Compound  Space group  Case  Functional  Result
MgNi2Ga  Fm-3m, No. 225  -  r²SCAN, for the best-conducting or the mean polarisation  lowest plasmon energy (best-conducting or mean polarization) 15.36 eV
KCdAs  P4/nmm, No. 129  -  r²SCAN+rVV10  electron density-of-states effective mass 0.11 m₀; smallest principal value of the conduction-band effective mass tensor 0.10 m₀; effective electron mass mn* in the direction of largest mass 0.16 m₀; vertical energy gap from the conduction band edge to the next band up 0.34 eV; DOS effective mass md* for holes 2.89 m₀; minimum eigenvalue of the hole effective-mass tensor 0.34 m₀
Y2CdH2  I4/mmm, No. 139  wavelength: 633, thickness: 10  r²SCAN, from the optical spectrum  Drude plasma frequency 3.99 eV
Nb2B2C  R-3m, No. 166  -  r²SCAN+rVV10  crystal density 7.29 g/cm3; atomization energy per atom 7.49 eV/atom; density of states at the Fermi level 0.34 per eV per atom
CuZnFe4O8  R3m, No. 160  -  r²SCAN  cell volume per atom 10.5 Å^3/atom
SnS with Li impurities at 10^19.1 cm⁻³, grown at 400 °C under conditions corresponding to 1 on a scale from anion-poor (0) to anion-rich (1)  -  -  HSE (33% exact exchange) defect energies in mass action  common logarithm of the number of holes per cubic centimeter 19.12; common logarithm of the compensating charge per cubic centimetre 13.44; supersaturation Δμ -0.165 eV
MnHfF6  Fm-3m, No. 225  -  r²SCAN  max. atomic moment 4.26 μB; Js 0.00 T; energy of the lowest non-ferromagnetic order relative to the ferromagnetic state -1 meV per magnetic atom
Cs2AsF5  I4mm  -  G0W0@r²SCAN  smallest direct energy gap from single-shot GW with r²SCAN orbitals and eigenvalues 8.18 eV; difference between the direct and fundamental band gaps (G0W0 from r2SCAN) 0.00 eV
KAgBi2O4  C2/m  -  HSE  computed band gap 2.96 eV
RhCuAl2  P4/mmm, No. 123  -  DFT-LDA  C13 151.9 GPa; C33 218.0 GPa; C44 112.1 GPa; Poisson's ratio from the Hill-averaged bulk and shear moduli 0.314; aggregate compressional wave velocity VP 6.204 km/s; transverse sound velocity vt of the polycrystalline aggregate 3.229 km/s
Na2PtH4  I4/mmm  -  r²SCAN  computed Eg (direct) 2.53 eV
PdAgH2  R-3m, No. 166  -  r²SCAN  cell volume per atom 10.1 Å^3/atom
Gd2NiCu  Amm2, No. 38  -  r²SCAN  E_form -0.24 eV/atom
MgTiO2  P63/mmc  -  r²SCAN  crystal density 4.63 g/cm3; formation energy ΔEcp relative to the most competing phases 53 meV atom⁻¹; atomization energy per atom 5.85 eV/atom
silicon grown at 1200 °C under a hydrogen partial pressure of 10^0 bar with gallium and tin concentrations of 10^19.58 and 10^20 cm⁻³ respectively  -  -  HSE (25% exact exchange in Si, 33% in Ge) defect energies with mass action  common logarithm of the number of holes per cubic centimeter 19.58
BV2  P-3m1, No. 164  -  DFT-LDA  E_form -0.17 eV/atom
SbB3O6  C2  -  r²SCAN+rVV10  computed band gap 4.34 eV
ThRh3Ga2  P6/mmm, No. 191  -  r²SCAN+rVV10  net magnetic moment μ 0.00 μB/atom
Lu2Ni2Pb  I41/amd  -  r²SCAN+rVV10, from the Fermi surface  mean plasma energy ħω_p 4.64 eV
NaFePd2O6  P21/m, No. 11  -  r²SCAN+U  crystal density 4.96 g/cm3
KCu4Se3  P4/mmm, No. 123  -  r²SCAN+rVV10  lowest plasma energy ħω_p over all polarisations 1.32 eV; flat-surface absorptance averaged over the solar spectrum 71 %; plasmonic quality factor −ε1/ε2 at 633 nm 0.00; spectral reflectance at 633 nm 19 %
CuHS  P21  -  r²SCAN+D4  crystal density 3.78 g/cm3; formation energy ΔEcp relative to the most competing phases 34 meV atom⁻¹
Lu2ZrF10  Pmma  -  r²SCAN  cell volume per atom 18.1 Å^3/atom
rorisite (CaFCl)  P4/nmm  +1.5% biaxial strain in the (001) plane  GGA-PBEsol  computed band gap 5.53 eV